DFT results

MoF₃ (#221) by r2SCAN+U => volume of the conventional unit cell 69.44 Å³, number of atoms in the cell 4, volume per atom 17.36 Å³
CsCl-type MgAu by PBE => cell volume V (Z = 1) 36.17 Å³, volume per atom 18.09 Å³
YIn4N5 (I-4m2) by r2SCAN+D3(BJ)-ATM => conventional cell volume (20 atoms) 320.0 Å³, volume per atom 16.00 Å³
MgCd₂S₃ (#71) by LDA => unit cell volume 226.3 Å³, number of formula units Z 2
Ba₄Hf₃O₁₀ (#139) by r²SCAN => unit cell volume (Z = 2) 521.3 Å³
YTaN2O (Fmmm) by MACE-MPA-0 (machine-learned potential) => volume of the conventional unit cell 502.9 Å³, number of formula units Z 8, volume per atom 12.57 Å³
GaPV₂O₈ (#12) by PBEsol => volume of the conventional unit cell (Z = 2) 261.4 Å³
Cu3Ag (Cmmm) by PET-OMat-S (machine-learned potential) => volume of the conventional unit cell (Z = 2) 107.2 Å³